{"compound": "Pnma YScO3(001) on P-3m1 Ho2O2Se(01-11)", "method": "r²SCAN+rVV10 with HSE06 band edges", "remark": "4f levels left out", "valence band step from Ho2O2Se to YScO3 [eV]": -2.08, "conduction band step from Ho2O2Se to YScO3 [eV]": 1.26}
{"compound": "ordered Zr0.2Ti0.8", "space_group": "I4/m", "method": "EAM (force field)", "lowest zone-centre optic mode frequency (negative when imaginary) [cm⁻¹]": 143.3}